Q: What does rSCAN give for cubic RbMgF3?
A: The unit-cell volume is 66.38 Å³ and the number of atoms in the cell is 5.

Task: estimate the r²SCAN result for Sr3Al2N4 [Pnma, no. 62].
Answer: unit-cell volume 562.7 Å³, number of formula units Z 4 and volume per atom 15.63 Å³

Q: What does r2SCAN+D4 give for MgLa4Cu [P4/mmm, no. 123]?
A: The unit-cell volume is 179.1 Å³, the number of atoms in the cell is 6 and the volume per atom is 29.85 Å³.

Task: estimate the HSE12 result for Rb2LiInH6 [Fm-3m, no. 225].
Answer: unit-cell volume 577.5 Å³ and number of formula units Z 4

Task: estimate the r2SCAN+D3(BJ) result for Mg2HgZnTe4 [R3m, no. 160].
Answer: unit-cell volume (hexagonal axes, 24 atoms) 775.1 Å³

Task: estimate the r²SCAN result for LaAu2Ge2 [I4/mmm, no. 139].
Answer: unit-cell volume (Z = 2) 209.5 Å³

Q: What does r2SCAN0 give for Ga5InP4Sb2 [P3m1]?
A: The unit-cell volume (12 atoms) is 281.8 Å³.

Task: estimate the r²SCAN result for TlLaO2 [R-3m].
Answer: unit-cell volume (hexagonal axes) 231.5 Å³, number of formula units Z 3 and volume per atom 19.29 Å³

Q: What does r²SCAN give for Hg3Te2Cl2 [I213, no. 199]?
A: The unit-cell volume is 846.2 Å³ and the number of formula units Z is 4.

Task: estimate the PET-OMat-S (machine-learned potential) result for TiMo [R-3m, no. 166].
Answer: unit-cell volume (hexagonal axes) 97.76 Å³ and number of atoms in the cell 6

Q: What does PET-OMat-S+D3(BJ) (machine-learned potential) give for CuIn2AsTe2 [F222]?
A: The unit-cell volume is 705.2 Å³, the number of formula units Z is 4 and the volume per atom is 29.38 Å³.

Q: What does r²SCAN give for Ga5P2As3 [I-4m2]?
A: The unit-cell volume is 434.2 Å³ and the number of formula units Z is 2.